First-principles data

crystal  space group  functional  result
Ca2Ag4Al5  Immm  r²SCAN  energy above hull 61 meV/atom; cohesive energy 3.29 eV/atom; states at Fermi level 0.32 per eV per atom; unenhanced Sommerfeld coefficient 8.2 mJ/(mol K²); density 4.81 g/cm³
ZrNi2Ga4  Pnma  r²SCAN  energy above hull 34 meV/atom; cohesive energy 4.27 eV/atom; states at Fermi level 0.40 per eV per atom; unenhanced Sommerfeld coefficient 6.65 mJ/(mol K²); density 7.89 g/cm³
YPtSi  I4_1md  r²SCAN  energy above hull 13 meV/atom; cohesive energy 6.10 eV/atom; states at Fermi level 0.52 per eV per atom; unenhanced Sommerfeld coefficient 3.66 mJ/(mol K²); density 8.62 g/cm³; formation energy with spin-orbit coupling -1.275 eV/atom
Mg4RhAg  P4/mmm  r²SCAN  energy above hull 12 meV/atom; cohesive energy 2.81 eV/atom; states at Fermi level 0.27 per eV per atom; unenhanced Sommerfeld coefficient 3.78 mJ/(mol K²); density 4.74 g/cm³
ZnInGa5  P4/mmm  r²SCAN  energy above hull 109 meV/atom; cohesive energy 2.47 eV/atom; states at Fermi level 0.34 per eV per atom; unenhanced Sommerfeld coefficient 5.67 mJ/(mol K²); density 6.48 g/cm³
RhCuSi  P4/nmm  r²SCAN  energy above hull 35 meV/atom; cohesive energy 5.20 eV/atom; states at Fermi level 0.13 per eV per atom; unenhanced Sommerfeld coefficient 0.90 mJ/(mol K²); density 8.58 g/cm³
W4FeIr5  P4/mmm  r²SCAN  energy above hull 31 meV/atom; cohesive energy 7.48 eV/atom; states at Fermi level 0.44 per eV per atom; unenhanced Sommerfeld coefficient 10.3 mJ/(mol K²); density 19.96 g/cm³; formation energy with spin-orbit coupling -0.256 eV/atom
ThPaNi2As2  P-3m1  r²SCAN  energy above hull 0.0 meV/atom; cohesive energy 5.60 eV/atom; states at Fermi level 0.73 per eV per atom; unenhanced Sommerfeld coefficient 10.32 mJ/(mol K²); density 10.73 g/cm³; formation energy with spin-orbit coupling -1.057 eV/atom
UFeGeN  P4/nmm  r²SCAN  energy above hull 14 meV/atom; cohesive energy 5.53 eV/atom; states at Fermi level 0.80 per eV per atom; unenhanced Sommerfeld coefficient 7.52 mJ/(mol K²); density 10.09 g/cm³; formation energy with spin-orbit coupling -0.869 eV/atom
La5ZnSn2  I4/mcm  r²SCAN  energy above hull 83 meV/atom; cohesive energy 4.02 eV/atom; states at Fermi level 0.84 per eV per atom; unenhanced Sommerfeld coefficient 15.84 mJ/(mol K²); density 6.57 g/cm³; formation energy with spin-orbit coupling -0.561 eV/atom
Ba2UBe2P4  C2/m  r²SCAN  energy above hull 17 meV/atom; cohesive energy 4.44 eV/atom; states at Fermi level 0.16 per eV per atom; unenhanced Sommerfeld coefficient 3.51 mJ/(mol K²); density 5.32 g/cm³; formation energy with spin-orbit coupling -1.040 eV/atom
MnCuAu2  Pmmn  r²SCAN  energy above hull 28 meV/atom; cohesive energy 3.69 eV/atom; states at Fermi level 0.37 per eV per atom; unenhanced Sommerfeld coefficient 3.52 mJ/(mol K²); density 13.78 g/cm³; formation energy with spin-orbit coupling -0.214 eV/atom